Computed values

V6RuGe (Pm-3, cubic)
functional: r2SCAN
colour CIELAB (L*): 84
colour CIELAB (a*): -2
colour CIELAB (b*): 3
colour CIELAB (C*): 4

Ta7Nb (I4/mmm, tetragonal)
functional: r2SCAN
nearest neighbours (Ta–Ta): 2.85 Å
nearest neighbours (Ta–Nb): 2.86 Å

MnAl2Sn (P42/mnm, tetragonal)
functional: r2SCAN
volume: 18 Å³/atom

beryllium aluminum oxide (BeAl2O4) (P-3m1, trigonal)
functional: r2SCAN
net magnetic moment: 0.0 μB/atom